First-principles data

r2SCAN+rVV10 predicts that monoclinic C9H14Br2N4 (P21/m) has a bulk modulus B_0 of 13 GPa.
r2SCAN shifted to the HSE06 gap predicts that orthorhombic Ca1 Na1 O4 P1 (Cmcm) has an E_onset (direct absorption, α = 1/μm) of 7.47 eV, a theoretical excess of the optical onset over the energy gap of 0.82 eV, an E_onset (direct absorption, α = 10/μm) of 8.49 eV, an α_direct at λ = 589 nm of 0.00 per μm and a photovoltaic efficiency limit of a 0.5 μm film from direct optical transitions of 0.0 %.
r²SCAN gives monoclinic Ca2Cu2Au intermetallic (C2/m) a L* value of 81, an a* (CIELAB colour) of -1, a b* value of 4 and a chroma (C*_ab) of 4.
r2SCAN+U predicts that rhombohedral copper magnesium iron oxide Cu3MgFe2O8 (R-3m) (at 300 kelvin) has a frequency below which phonons contribute 50% of κ_L in 100 nm grains of 105 1/cm and a frequency below which phonons contribute 90% of κ_L in 100 nm grains of 237 1/cm.
r2SCAN+rVV10 predicts that the random-alloy phase of Mo0.949Sn0.051S2 (R3m) has a mean nearest-neighbor Mo–S bond distance of 2.41 Å and a mean nearest-neighbor Sn–S bond distance of 2.55 Å.
r²SCAN predicts that BaCu2Ge2 (I4/mmm) has an E_form of -0.34 eV atom⁻¹.
HSE06 + spin-orbit coupling predicts that p-type carriers in orthorhombic calcium iridium boride CaIr2B2 (Fddd) has a peak τ-scaled power factor σS²/τ at 300 K of 2.2 ×10¹⁰ W/(m K² s), a peak τ-scaled power factor σS²/τ at 600 K of 8.5 ×10¹⁰ W/(m K² s) and a peak τ-scaled power factor σS²/τ at 900 K of 16 ×10¹⁰ W/(m K² s).
r2SCAN+rVV10 gives monoclinic C7H2BrCl2N (P21/c) an average Bader charge of C of 0.19 e, an average Bader charge of H of 0.13 e, an average Bader charge of N of -1.24 e, an average Bader charge of Br of 0.01 e and an average Bader charge of Cl of -0.19 e.
r2SCAN+SOC gives orthorhombic B3 C1 Mo6 (Amm2) an E_form of -0.20 eV atom⁻¹.
In the lab, Ba2MgNpO6 (Fm-3m) shows a formation enthalpy of -3096.9 kJ/mol (298.15 K). r²SCAN gives cubic barium magnesium neptunium oxide Ba2MgNpO6 (Fm-3m) an energy above the convex hull of 0.0 meV/atom, a cohesive energy per atom of 5.95 eV atom⁻¹, a ρ of 7.20 g/cm³ and a formation energy per atom including spin-orbit coupling of -3.259 eV atom⁻¹.
r²SCAN predicts that monoclinic barium cobalt phosphide Ba2Co5P4 (C2/m) has an E_form of -0.72 eV atom⁻¹.
HSE06 predicts that rhombohedral Cd4 Mg1 S2 Se3 (R3m) has an E_form of -0.91 eV atom⁻¹.